Computed values

[DFT-r2SCAN] ordered crystalline IGZO, interstitial Hf (Hf_i) diffusion, net charge +4 (remark: In r2SCAN a form with the displaced host atom further from the guest, or the host further rearranged, lies up to 0.9 eV below the lowest compact form): migration barrier along [0 1 0] = 1.52 eV, upper limit of the migration energy within the (0 0 1) plane = 2.14 eV, upper-bound estimate of the three-dimensional migration energy barrier = 2.29 eV
[r2SCAN+U+rVV10] TlPbMnCl5 (C2/c): magnetic moment per atom = 0.00 Bohr magnetons per atom
[DFT-r2SCAN] Al9Ru2Y3 (Immm, orthorhombic): Y 4d projected DOS at the Fermi level (states/eV per Y atom) = 0.58, Ru 4d projected DOS at the Fermi level (states/eV per Ru atom) = 0.88, Al 3p projected DOS at the Fermi level (states/eV per Al atom) = 0.25
[r2SCAN+rVV10 with HSE06 band edges] PdGeSeS2 (C2/m), Ge on Pd's site, in the growth that favours it most (remark: further charges may be stable): formation energy at the VBM for charge state +2 = -0.11 eV, formation energy at the VBM for charge state +1 = -0.17 eV, formation energy at the VBM for charge state 0 = 0.49 eV
[DFT-r2SCAN] Ga4Zn3Ba2Ge (P-4m2, tetragonal): CIE L* = 79, a* coordinate in CIELAB color space = 2, CIELAB yellow-blue coordinate b* = -1, C*ab = 2
[r2SCAN+rVV10] P42/mmc PtS(110) with a P-3m1 MgCl2(0001) overlayer, coincidence cell 2: work of separation = 0.241 J/m2, minimum distance across the interface d_min = 3.33 Å, interface dipole barrier = -0.189 eV
[r2SCAN+U] monoclinic CeTaO4 (P21/c): VBM offset between the two spin channels = 2.91 eV, spin splitting between the conduction band edges = 0.03 eV
[phonons at Γ and the response to a field (r2SCAN+rVV10)] Au3La3Sb4 (I-43d, cubic), temperature: 900, carriers: holes, doping: 19: zero-frequency dielectric constant ε(0) given to AMSET = 27.9, effective POP energy = 14 meV
[DFT-HSE06] MgCu2SiSeS3 (Cm, monoclinic), (001) face, outermost layer a half layer of Cu, subsurface 2 S, from the bulk band edges: E_vac − E_CBM = 2.86 eV
[DFT-r2SCAN] Ag3Y2Sr (P4/mmm, tetragonal): real relative permittivity (n² − k²) at 633 nm = -3.2, ε″(633 nm) = 5.0
[anisotropic Eliashberg theory in r2SCAN] Ta2Te (P4/nmm, tetragonal): superconducting transition temperature from anisotropic Eliashberg theory with the r2SCAN functional = 11.4 K
[DFT (LDA)] Sc4As3S (Cmmm, orthorhombic) (remark: doubtful: it includes the strain energy of another functional's geometry): ΔHf = -1.64 eV/atom
[DFT-HSE06] Ba2ZnN2 (I4/mmm), interstitial N: charge-state transition level (+/0) referenced to the VBM = 0.56 eV, charge-state transition level (+/0) under the CBM = 0.71 eV, charge-state transition level (0/-) referenced to the VBM = 0.83 eV, charge-state transition level (0/-) under the CBM = 0.44 eV
[DFT-r2SCAN] Ga5CoDy (P4/mmm, tetragonal): Drude plasma frequency = 4.79 eV, r.m.s. Fermi speed = 7.59 ×10⁵ m/s, product of resistivity and mean free path = 16.7 ×10⁻¹⁶ Ω m², ħω_p,min = 3.58 eV, highest plasma frequency ωp in any direction = 5.30 eV, resistivity–mean free path product along the best axis = 13.8 ×10⁻¹⁶ Ω m²
[DFT-r2SCAN] Zn4PdTi3 (P4/mmm, tetragonal): second-order elastic constant C11 = 148 GPa, second-order elastic constant C12 = 114 GPa, second-order elastic constant C13 = 117 GPa, second-order elastic constant C33 = 134 GPa, second-order elastic constant C44 = 100 GPa, second-order elastic constant C66 = 102 GPa
[r2SCAN with HSE06 band edges] ordered Ga0.5Al1.5O3 (P-1, triclinic), O self-interstitial (O_i) (remark: further charges may be stable): no-phonon line energy for hole trapping by the defect in charge state -1 = 3.05 eV, relaxation energy E_rel (hole capture, initial charge -1) = 1.85 eV, mean phonon energy of the q → q + 1 hole-capture transition with q = -1 = 53 meV, lower bound on the HR factor for hole capture at charge -1 = 34.9, classical energy barrier for hole capture by multiphonon emission at charge -1 = 0.19 eV, emission maximum assuming radiative hole capture by a center of charge -1 = 1.20 eV